Simulation summary

formula	symmetry	case	functional	remark	result
tetragonal SrNiMnGe2	I-4m2	(110) biaxial strain, ε = -0.5%	GGA-PBEsol	-	volume 17.8 Å³/atom
orthorhombic BaSbO2Cl	Cmcm	T = 600 K	r²SCAN	-	frequency below which heat is carried in 100 nm grains (50%) 64 cm-1; frequency below which heat is carried in 100 nm grains (90%) 390 cm-1
Cr2PaTiO8	I-4m2	-	r2SCAN+U	-	volume 12.0 Å³/atom
orthorhombic YScO3	Ibca	vacancy on the Y sublattice, 8d site (0.25, 0.03, 0)	HSE06	further charges may be stable	transition level above valence band (+2/+1) 0.87 eV; transition level below conduction band (+2/+1) 4.77 eV; transition level above valence band (+1/0) 1.16 eV; transition level below conduction band (+1/0) 4.48 eV; transition level above valence band (0/-1) 1.80 eV; transition level below conduction band (0/-1) 3.84 eV